DFT results

Q: What does r²SCAN+U+rVV10 give for monoclinic Ti3OCl7 [Cm]?
A: The energy above hull (E_hull) is 49 meV atom⁻¹ and the calculated density is 2.82 g cm⁻³.